Calculated properties

Au3Mo4O12 in Im-3 by r2SCAN => density 8.554 g/cm³, mean distance to the nearest neighbour 2.018 Å, lattice constant a 7.680 Å, mean distance from the Au site to its 4 nearest neighbours 2.295 Å
LiCd2GaTe4 in I-42m by r²SCAN+rVV10 => density 5.26 g/cm³, energy above competing phases 2 meV/atom, cohesive energy 2.78 eV/atom
CsK2O8P2Sc in P-3m1 by r²SCAN+rVV10 => density 3.65 g/cm³, energy above competing phases -16 meV/atom, cohesive energy 5.45 eV/atom
KMo35P28Sb14 in P-6 by r²SCAN+rVV10 => density 6.86 g/cm³, energy above competing phases 54 meV/atom, cohesive energy 4.97 eV/atom, states at Fermi level 0.43 per eV per atom
AlMg3N in Pm-3m by r2SCAN => density 2.38 g/cm³, energy above competing phases 334 meV/atom, cohesive energy 3.02 eV/atom, states at Fermi level 0.27 per eV per atom
a-ZnO–SnO2 (65 mol% ZnO, 35 mol% SnO2) by r²SCAN+rVV10 (remark: a learned potential made the glass) => density 6.08 g/cm³
Cu2SSe2Sn in Cmc21 by r²SCAN+rVV10 => density 5.53 g/cm³, energy above competing phases 43 meV/atom, cohesive energy 3.71 eV/atom
Bi3Li4Pb in I4/mmm by PBEsol => density 7.80 g/cm³, states at Fermi level 0.32 per eV per atom
S2Te in Pbcn by r²SCAN+rVV10 (remark: elastically unstable) => density 3.71 g/cm³
CdMg4Pt2 in R-3m by r2SCAN => density 7.73 g/cm³, energy above competing phases -5 meV/atom, cohesive energy 3.39 eV/atom, states at Fermi level 0.34 per eV per atom
glassy 51Y2O3·40La2O3·9Nb2O5 by r²SCAN+rVV10 (remark: a learned potential made the glass) => density 5.632 g/cm³, Young's modulus 89.276 GPa, mean coordination of the cations 6.333, mean bond length 2.336 Å, formation energy -3.670 eV/atom
a-Ge16Se54S30 (at.%) by r²SCAN+rVV10 (remark: a learned potential made the glass) => density 3.53 g/cm³
Heusler Ru2TaGa in Fm-3m by r2SCAN => density 12.93 g/cm³, cohesive energy 6.50 eV/atom, states at Fermi level 0.016 per eV per atom
MoO5V in P4/n by r²SCAN+U => density 4.01 g/cm³, energy above competing phases 19 meV/atom
FKMnMoO4 in Pna21 by r2SCAN => density 3.28 g/cm³, energy above competing phases 25 meV/atom, cohesive energy 5.10 eV/atom
AgSb3S6 in P21/m by r2SCAN => density 4.64 g/cm³